LaZnSbS (R-3m), Ca substituting for La, 1 in 8 by AM05 (remark: doubtful: it includes the strain energy of another functional's geometry) => substitutional energy 1.27 eV
ZrSiO4 (I41/amd), Ni substituting for Zr, 1 in 6 by PBEsol => substitutional energy 12.86 eV
Ni2AgSn4 (R-3m), Pt substitutional on Ni, 1 in 8 by PBEsol => substitutional energy -0.59 eV
α-cristobalite GeO2 (P41212), Ag substituting for Ge, 1 in 8 by HSE06 (remark: doubtful: it includes the strain energy of another functional's geometry) => substitutional energy 9.04 eV